First-principles data

According to r2SCAN+rVV10, BiSb₇ [Pm] has an elastic constant (C44) of 51.2 GPa, an elastic constant (C55) of 17.7 GPa, an elastic constant (C66) of 14.8 GPa, an elastic constant (C15) of 17.3 GPa, an elastic constant (C25) of 7.0 GPa and an elastic constant (C35) of 5.2 GPa. According to r2SCAN+rVV10, CsAgPaTe₃ [P2₁/m] has a volume of 38 Å³ per atom.